Computed values

1. monoclinic Zr₂V₄Ga₃N₃ in C2/c, #15: r²SCAN elastic constant (C46) 1.5 GPa
2. trigonal La₃PtGa₅O₁₄ in P321, #150, conduction electrons: r2SCAN+SOC (remark: The electrons are so heavy that they may hop rather than move in bands, which the calculation assumes) Seebeck coefficient at 900 K (doping 1e+18 per cm³) -802 μV/K, Seebeck coefficient at 900 K (doping 1e+19 per cm³) -603 μV/K, Seebeck coefficient at 900 K (doping 1e+20 per cm³) -404 μV/K, Seebeck coefficient at 900 K (doping 1e+21 per cm³) -204 μV/K